At the DFT-r2SCAN level, a neutral vacancy on the Mo sublattice in MoThB4 (Cmmm, #65) (at the Mo-rich extreme) shows an energy of formation with atoms fixed at their unrelaxed positions of 2.66 eV and a total magnetic moment change ΔM of -2.5 μB.
At the r2SCAN with HSE06 band edges level, C on O's site in PtP2O6 (Pmna) (site 4g at 0.25 0.35 0.25, in the growth that favours it most) (remark: further charges may be stable) shows a defect formation enthalpy with the Fermi energy at midgap of 6.12 eV.
According to HSE06 + SOC, CB electrons in ZrTeO5 (C2/c, #15) has a maximum S²σ/τ at 900 K for abs(S) ≥ 100 μV/K of 19 ×10¹⁰ W/(m K² s).
According to DFT-r2SCAN, Mg2Au4ZnGe (R-3m) has an imaginary part of the dielectric constant due to interband transitions at 3 eV of 8.1 and an imaginary part of the dielectric constant due to interband transitions at 5 eV of 3.6.
According to DFT-PBEsol, yttrium sulfide (C2/m, #12) has a highest zone-center phonon frequency of the computed cell of 308.4 1/cm.
At the DFT-HSE06 level, Y2Cu2Sn (Cmmm) shows a formation energy per atom of -0.52 eV/atom.
According to DFT-HSE06, RhCoSrGe2 (I-4m2, #119) has a maximum magnitude of the atomic-sphere moment μ(Co) of 1.65 μB.
According to DFT-r2SCAN, RuCa6N5 (Cmcm, #63) has a volume of 17.5 A^3/atom.